r2SCAN+rVV10 gives IrLa4PTe2 (P2/m, No. 10) an occupied P 3p band centre relative to EF of -2.57 eV, a Te 5s electron count per atom (filled states) of 1.6, an occupied Te 5s band centre relative to EF of -11.64 eV, a Te 5p electron count per atom (filled states) of 4.5 and an occupied Te 5p band centre relative to EF of -3.30 eV.
r2SCAN+rVV10 gives InCs6P3 (P21/m, No. 11) an indium electric field gradient (Vzz) of 25.9 ×10²¹ V/m², a quadrupole asymmetry parameter for indium of 0.10, an In NQCC (absolute value) of 483 MHz and a highest In NQR frequency of 80.4 MHz.